Simulation summary

With r²SCAN+rVV10, we obtain for AgInGeSe4 [I-4] a cell volume (Z = 2) of 363.4 Å³ and a volume per atom of 25.96 Å³. Calculations on ZrCr6Ge6 [P6/mmm] with PET-OMat-S (machine-learned potential) yield a cell volume of 182.8 Å³, a number of atoms in the cell of 13 and a volume per atom of 14.06 Å³. Calculations on Cu4MgO3 [Pm] with r²SCAN yield a cell volume of 343.7 Å³ and a number of formula units Z of 4. With PBEsol, we obtain for PdCo2AsTe [P21/m] a cell volume (10 atoms) of 160.0 Å³.